Simulation summary

Calculations on CdAlCl4 (space group P-3) with DFT (r2SCAN) yield a net spin moment of 0.00 Bohr magnetons per atom.